Calculated properties

Zr5CoSb3 in P63/mcm | r2SCAN | shear modulus G 72 GPa | elastic modulus (E) 181 GPa
SrAu4Al2 in I4/mmm, tetragonal | r2SCAN | shear modulus G 28.4 GPa | elastic modulus (E) 78.2 GPa | Poisson ratio 0.38 | D_calc 11.6 g/cm3 | B 106 GPa | AU 1.3
Zr2Ti3Ni2 in C2/m | r2SCAN | shear modulus G 39.9 GPa | elastic modulus (E) 109 GPa | Poisson ratio 0.36 | D_calc 6.19 g/cm3 | B 127 GPa | AU 1.8
Lu3Cu4Si4 in Immm, orthorhombic | r2SCAN | shear modulus G 90 GPa | elastic modulus (E) 216 GPa
La2Ni3Ga in P63/mmc | r2SCAN | shear modulus G 15.9 GPa | elastic modulus (E) 44.8 GPa | Poisson ratio 0.41 | D_calc 7.16 g/cm3 | B 83.6 GPa | AU 1.2
Ba3Mn2TaO9 in C2/m, monoclinic | r2SCAN+U | shear modulus G 100 GPa | elastic modulus (E) 247 GPa | Poisson ratio 0.23 | D_calc 7.28 g/cm3 | B 151 GPa | AU 0.33
Nb2W6Mo3 in C2/m, monoclinic | r2SCAN | shear modulus G 126 GPa | elastic modulus (E) 328 GPa | Poisson ratio 0.30 | D_calc 14.7 g/cm3 | B 277 GPa | AU 0.16
ErCr4Al8 in I4/mmm, tetragonal | r2SCAN | shear modulus G 86.6 GPa | elastic modulus (E) 201 GPa | Poisson ratio 0.16 | D_calc 4.69 g/cm3 | B 98.3 GPa | AU 0.07
Ti5MoPt2 in I4/mmm, tetragonal | r2SCAN | shear modulus G 60.6 GPa | elastic modulus (E) 163 GPa | Poisson ratio 0.34 | D_calc 9.48 g/cm3 | B 171 GPa | AU 0.22
Ag2SiAs2 in I-42d, tetragonal | r2SCAN | shear modulus G 27.6 GPa | elastic modulus (E) 74.2 GPa | Poisson ratio 0.34 | D_calc 6.35 g/cm3 | B 77.7 GPa | AU 0.50
Co7(HPO4)4(PO4)2 in P-1, triclinic | r2SCAN+U | shear modulus G 50.9 GPa | elastic modulus (E) 133 GPa | Poisson ratio 0.31 | D_calc 3.88 g/cm3 | B 113 GPa | AU 0.23
SrPbCdO2Br2 in Cm | r2SCAN | shear modulus G 18.3 GPa | elastic modulus (E) 47.7 GPa | Poisson ratio 0.30 | D_calc 6.11 g/cm3 | B 38.6 GPa | AU 0.33
WMoO4 in Cmmm | r2SCAN+U | shear modulus G 99 GPa | elastic modulus (E) 261 GPa
LaCu6P2 in P4/mmm, tetragonal | r2SCAN | shear modulus G 42.7 GPa | elastic modulus (E) 114 GPa | Poisson ratio 0.33 | D_calc 7.34 g/cm3 | B 113 GPa | AU 1.7
KNaBe2F6 in C2/c | r2SCAN | shear modulus G 24.5 GPa | elastic modulus (E) 62.1 GPa | Poisson ratio 0.27 | D_calc 2.64 g/cm3 | B 44.6 GPa | AU 0.67
Ba2CoFe2O7 in P-421m, tetragonal | r2SCAN+U | shear modulus G 32 GPa | elastic modulus (E) 84 GPa